[DFT-r2SCAN] AuAg₂Ca₈ [C2/m]: visible transmittance T_vis at a film thickness of 10 nm = 56 %, width of the hyperbolic region = 0.00 eV, interband ε_2 averaged over 800–2500 nm = 33
[DFT-r2SCAN] Ni [I4/mmm]: visible transmittance T_vis at a film thickness of 10 nm = 20 %, width of the hyperbolic region = 0.00 eV, interband ε_2 averaged over 800–2500 nm = 27
[DFT-r2SCAN] Zr₂Hf₃ScN₆ [C2/m]: visible transmittance T_vis at a film thickness of 10 nm = 65 %, width of the hyperbolic region = 0.00 eV, interband ε_2 averaged over 800–2500 nm = 37
[DFT-r2SCAN] KB₆ [Pm3̄m]: visible transmittance T_vis at a film thickness of 10 nm = 96 %, interband ε_2 averaged over 800–2500 nm = 7.7
[DFT-r2SCAN] silver subfluoride (Ag₂F): visible transmittance T_vis at a film thickness of 10 nm = 92 %, width of the hyperbolic region = 1.27 eV, interband ε_2 averaged over 800–2500 nm = 0.00
[DFT-r2SCAN] ordered Ba₀.₅Sr₀.₅Ga₂ [P6/mmm]: visible transmittance T_vis at a film thickness of 10 nm = 53 %, width of the hyperbolic region = 0.00 eV, interband ε_2 averaged over 800–2500 nm = 20
[DFT-r2SCAN] AgPd₃Ca₂Sb₄ [P4̄m2]: visible transmittance T_vis at a film thickness of 10 nm = 56 %, width of the hyperbolic region = 0.00 eV, interband ε_2 averaged over 800–2500 nm = 36
[DFT-r2SCAN] ZnF₃ [R3̄c]: visible transmittance T_vis at a film thickness of 10 nm = 68 %, width of the hyperbolic region = 0.00 eV, interband ε_2 averaged over 800–2500 nm = 11
[DFT-r2SCAN] Ag₂Sr₃O₅ [Immm]: visible transmittance T_vis at a film thickness of 10 nm = 88 %, width of the hyperbolic region = 1.74 eV, interband ε_2 averaged over 800–2500 nm = 3.6
[r2SCAN+rVV10] ZnSr [P6₃/mmc]: visible transmittance T_vis at a film thickness of 10 nm = 52 %, width of the hyperbolic region = 0.00 eV, interband ε_2 averaged over 800–2500 nm = 33
[DFT-r2SCAN] AcC₂ [I4/mmm]: visible transmittance T_vis at a film thickness of 10 nm = 88 %, width of the hyperbolic region = 0.20 eV, interband ε_2 averaged over 800–2500 nm = 3.3
[DFT-r2SCAN] Au₂Y₃ [P4/mbm]: visible transmittance T_vis at a film thickness of 10 nm = 36 %, width of the hyperbolic region = 0.00 eV, interband ε_2 averaged over 800–2500 nm = 45